## hexagonal ordered GaTe₀.₅Se₀.₅ in P6̄m2, hexagonal
vdW-DF2 results
remark: without LO-TO splitting
highest phonon wavenumber at q = 0 (without LO–TO splitting): 256 cm⁻¹

## Y2Pt5Si2 in P4/mmm
HSE06 results
remark: without LO-TO splitting
highest phonon wavenumber at q = 0 (without LO–TO splitting): 445 cm⁻¹

## triclinic Ga2 S1 Se3 Zn1 in P1, triclinic
r2SCAN results
remark: without LO-TO splitting
highest phonon wavenumber at q = 0 (without LO–TO splitting): 335 cm⁻¹

## tetragonal Ge1 Mn2 Pd1 in P4/mmm, tetragonal
PBEsol results
remark: without LO-TO splitting
highest phonon wavenumber at q = 0 (without LO–TO splitting): 270 cm⁻¹

## orthorhombic Al1 B3 N1 P3 in Amm2, orthorhombic
SevenNet-0 (machine-learned potential) results
remark: without LO-TO splitting
highest phonon wavenumber at q = 0 (without LO–TO splitting): 794 cm⁻¹

## CuIn3Sb2S2 in P-4m2
PET-OMAD-S (machine-learned potential) results
remark: without LO-TO splitting
highest phonon wavenumber at q = 0 (without LO–TO splitting): 265 cm⁻¹

## CoZnSi in P21/m
PBEsol results
remark: without LO-TO splitting
highest phonon wavenumber at q = 0 (without LO–TO splitting): 456 cm⁻¹

## orthorhombic Al1 F5 Mn1 in Immm, orthorhombic, +2.4% biaxial strain in the (100) plane
HSE06 results
remark: without LO-TO splitting
highest phonon wavenumber at q = 0 (without LO–TO splitting): 700 cm⁻¹

## NaTlIn2Cl4 in P2/m
r2SCAN results
remark: without LO-TO splitting
highest phonon wavenumber at q = 0 (without LO–TO splitting): 171 cm⁻¹

## tetragonal Ca1 Sb1 Zr1 in P4/nmm, tetragonal
HSE06 results
remark: without LO-TO splitting
highest phonon wavenumber at q = 0 (without LO–TO splitting): 237 cm⁻¹

## cubic Mn4 Ru1 Ta1 in F4̄3m, cubic, +2% biaxial strain in the (111) plane
PBEsol results
remark: without LO-TO splitting
highest phonon wavenumber at q = 0 (without LO–TO splitting): 293 cm⁻¹

## Sr2PdPtBi2 in Pc
MACE-MPA-0 (machine-learned potential) results
remark: without LO-TO splitting
highest phonon wavenumber at q = 0 (without LO–TO splitting): 147 cm⁻¹

## orthorhombic Be2 N3 P1 in Cmc2₁, orthorhombic
r2SCAN results
remark: without LO-TO splitting
highest phonon wavenumber at q = 0 (without LO–TO splitting): 1026 cm⁻¹

## Hg2Zn3Se2Te3 in R3m
Stillinger-Weber (force field) results
remark: without LO-TO splitting
highest phonon wavenumber at q = 0 (without LO–TO splitting): 302 cm⁻¹

## trigonal Hg3 Mg1 Se3 Te1 in P3m1, trigonal
PET-OMAD-S+D3(BJ) (machine-learned potential) results
remark: without LO-TO splitting
highest phonon wavenumber at q = 0 (without LO–TO splitting): 279 cm⁻¹

## rhombohedral Ge1 Sb1 Se3 in R3̄, rhombohedral
BEEF-vdW results
remark: without LO-TO splitting
highest phonon wavenumber at q = 0 (without LO–TO splitting): 305 cm⁻¹

## tetragonal ordered Zr₂Al₀.₅Ga₀.₅ in I422, tetragonal
PBEsol results
remark: without LO-TO splitting
highest phonon wavenumber at q = 0 (without LO–TO splitting): 322 cm⁻¹

## tetragonal I4 In1 Li1 Na2 in I4/mmm, tetragonal
WC results
remark: without LO-TO splitting
highest phonon wavenumber at q = 0 (without LO–TO splitting): 259 cm⁻¹

## triclinic Rb₂Zn(H₂P₂O₇)₂·2H₂O in P1̄, triclinic
r2SCAN results
remark: without LO-TO splitting
highest phonon wavenumber at q = 0 (without LO–TO splitting): 3459 cm⁻¹

## tetragonal Co1 In8 La2 in P4/mmm, tetragonal
HSE06 results
remark: without LO-TO splitting
highest phonon wavenumber at q = 0 (without LO–TO splitting): 175 cm⁻¹

## orthorhombic Al1 Pt2 in Pnma, orthorhombic
r2SCAN results
remark: without LO-TO splitting
highest phonon wavenumber at q = 0 (without LO–TO splitting): 328 cm⁻¹

## BaNiBiO6 in P312, on the lattice of BaPtBiO6
MACE-MPA-0 (machine-learned potential) results
remark: without LO-TO splitting
highest phonon wavenumber at q = 0 (without LO–TO splitting): 507 cm⁻¹

## rhombohedral Ba2 O6 Te1 Zn1 in R3̄m, rhombohedral
r2SCAN results
remark: has imaginary modes; without LO-TO splitting
highest phonon wavenumber at q = 0 (without LO–TO splitting): 743 cm⁻¹

## Cs2NaSmCl6 in Fm-3m
r2SCAN+rVV10 results
remark: has imaginary modes; without LO-TO splitting
highest phonon wavenumber at q = 0 (without LO–TO splitting): 295 cm⁻¹